1. tetragonal CaCoNiSi$_2$ (I$\bar{4}$m2), on the lattice of CaCoNiGe2: PBEsol+DMFT Sommerfeld coefficient 13.220 mJ/(mol K²)
2. LaIr2Ge (I41/amd): r2SCAN hull distance 0.0 meV per atom, cohesive energy (E$_{coh}$) 6.39 eV atom⁻¹, density of states at the Fermi energy 0.30 per eV per atom, Sommerfeld constant without mass enhancement 2.80 mJ/(mol K²), calculated density 12.49 g/cm^3, energy of formation including the spin-orbit interaction -0.853 eV atom⁻¹
3. Y2Zn5In (Cmcm): r2SCAN hull distance 23 meV per atom, cohesive energy (E$_{coh}$) 2.68 eV atom⁻¹, density of states at the Fermi energy 0.49 per eV per atom, Sommerfeld constant without mass enhancement 9.20 mJ/(mol K²), calculated density 6.59 g/cm^3
4. rhombohedral Ce$_3$NdSm$_4$N$_8$ (R$\bar{3}$m): r2SCAN hull distance 3 meV per atom, density of states at the Fermi energy 0.46 per eV per atom, Sommerfeld constant without mass enhancement 17.1 mJ/(mol K²), calculated density 8.14 g/cm^3, total magnetic moment without the 4f contributions of Nd and Sm 0.00 μB per formula unit
5. PdSn with Bi substituted for 6 of the 12 Sn atoms: r2SCAN volume change on formation from the elements -11.4 %, heat of formation (ΔH$_{form}$) -0.409 eV/atom, energy above the convex hull of competing phases 0.031 eV/atom
6. Hf3CoBi (P21/m): r2SCAN hull distance 86 meV per atom, cohesive energy (E$_{coh}$) 5.45 eV atom⁻¹, density of states at the Fermi energy 0.66 per eV per atom, Sommerfeld constant without mass enhancement 7.80 mJ/(mol K²), calculated density 12.85 g/cm^3, energy of formation including the spin-orbit interaction -0.221 eV atom⁻¹
7. trigonal SrRh$_2$O$_6$ (P$\bar{3}$1m): PBEsol+DMFT Sommerfeld coefficient 22.284 mJ/(mol K²)
8. Zr3Ga3Al (C2/m): r²SCAN, harmonic, at constant volume C$_v$ (r2SCAN, harmonic, T = 298 K) 162.4 J/(mol K)
9. orthorhombic ErCoAg (Imma): PBEsol+DMFT Sommerfeld coefficient 14.946 mJ/(mol K²)
10. cubic MnNiRuSn (F$\bar{4}$3m): r2SCAN hull distance 23 meV per atom, cohesive energy (E$_{coh}$) 4.57 eV atom⁻¹, density of states at the Fermi energy 0.27 per eV per atom, Sommerfeld constant without mass enhancement 2.52 mJ/(mol K²), calculated density 9.53 g/cm^3, energy of formation including the spin-orbit interaction -0.212 eV atom⁻¹
11. cubic cobalt indate (CoIn2O4) (Fd$\bar{3}$m): r²SCAN+U vibrational contribution to the entropy at 50 K 9.1 J/(mol K), vibrational contribution to the entropy at 100 K 35.0 J/(mol K), vibrational contribution to the entropy at 200 K 93.1 J/(mol K), vibrational contribution to the entropy at 298 K 144.2 J/(mol K), vibrational contribution to the entropy at 600 K 252.0 J/(mol K), vibrational contribution to the entropy at 1000 K 338.1 J/(mol K)
12. rhombohedral Cu2ZnIrO6 (#146): r2SCAN hull distance 80 meV per atom, cohesive energy (E$_{coh}$) 4.21 eV atom⁻¹, density of states at the Fermi energy 0.13 per eV per atom, Sommerfeld constant without mass enhancement 3.1 mJ/(mol K²), calculated density 7.88 g/cm^3, energy of formation including the spin-orbit interaction -0.877 eV atom⁻¹
13. tetragonal Mo$_3$Cr(110) (P4/mmm), 4.3 Å film: PBEsol+DMFT Sommerfeld coefficient 12.364 mJ/(mol K²)
14. tetragonal BiIn$_4$Te$_3$ (I4/mmm): r²SCAN+rVV10 hull distance 26 meV per atom, cohesive energy (E$_{coh}$) 2.89 eV atom⁻¹, density of states at the Fermi energy 0.35 per eV per atom, Sommerfeld constant without mass enhancement 6.56 mJ/(mol K²), calculated density 7.35 g/cm^3, energy of formation including the spin-orbit interaction -0.308 eV atom⁻¹
15. A15 Nb$_3$Rh: r2SCAN mean linear thermal expansivity at 300 K 5.627 ppm/°C, Grüneisen parameter at 300 K 1.541, C$_p$ at 300 K 97.28 J/(mol K), S(298.15 K) 132.40 J/(mol K)
16. tetragonal Ga$_2$S$_2$Se (I4$_1$md): PBEsol mean linear thermal expansivity at 300 K 7.565 ppm/°C, Grüneisen parameter at 300 K 0.417, C$_p$ at 300 K 113.50 J/(mol K), S(298.15 K) 163.65 J/(mol K)
17. orthorhombic Mn$_2$C (Pnnm): r2SCAN hull distance 0.0 meV per atom, cohesive energy (E$_{coh}$) 4.77 eV atom⁻¹, density of states at the Fermi energy 0.45 per eV per atom, Sommerfeld constant without mass enhancement 3.18 mJ/(mol K²), calculated density 6.39 g/cm^3
18. CdI2-type titanium(II) chloride (TiCl2) (P$\bar{3}$m1): r²SCAN+U+rVV10 isochoric molar heat capacity at 50 K 16.8 J/(mol K), isochoric molar heat capacity at 100 K 41.7 J/(mol K), isochoric molar heat capacity at 200 K 63.0 J/(mol K), isochoric molar heat capacity at 298 K 69.0 J/(mol K), isochoric molar heat capacity at 600 K 73.2 J/(mol K), isochoric molar heat capacity at 1000 K 74.4 J/(mol K) [measured: heat capacity = 69.8 J/(mol K) (298.15 K)]
19. Ni6CuAl (P4/mmm): r2SCAN hull distance 38 meV per atom, cohesive energy (E$_{coh}$) 4.60 eV atom⁻¹, density of states at the Fermi energy 0.68 per eV per atom, Sommerfeld constant without mass enhancement 12.72 mJ/(mol K²), calculated density 8.47 g/cm^3
20. hexagonal Mg$_3$Ni$_2$AuIn$_3$ (P$\bar{6}$2m): r2SCAN hull distance 103 meV per atom, cohesive energy (E$_{coh}$) 3.00 eV atom⁻¹, density of states at the Fermi energy 0.26 per eV per atom, Sommerfeld constant without mass enhancement 5.49 mJ/(mol K²), calculated density 7.64 g/cm^3, energy of formation including the spin-orbit interaction -0.223 eV atom⁻¹
21. amorphous Y55Hf20Zr20Si5 oxide: r²SCAN+rVV10 (remark: a learned potential made the glass) vibrational entropy S$_{vib}$ at 300 K 2.47 k_B per atom, phonon zero-point energy 64.8 meV per atom
22. trigonal CoAu$_2$AgIn (P3m1): PBEsol+DMFT Sommerfeld coefficient 38.980 mJ/(mol K²)
23. hexagonal Y$_2$RuIn$_3$ (P6$_3$/mmc): r2SCAN hull distance 52 meV per atom, cohesive energy (E$_{coh}$) 4.12 eV atom⁻¹, density of states at the Fermi energy 0.51 per eV per atom, Sommerfeld constant without mass enhancement 7.20 mJ/(mol K²), calculated density 7.68 g/cm^3
24. monoclinic La6Ir2AuTe3 (#12): r²SCAN+rVV10 hull distance 38 meV per atom, cohesive energy (E$_{coh}$) 5.64 eV atom⁻¹, density of states at the Fermi energy 0.70 per eV per atom, Sommerfeld constant without mass enhancement 19.8 mJ/(mol K²), calculated density 8.08 g/cm^3, energy of formation including the spin-orbit interaction -1.300 eV atom⁻¹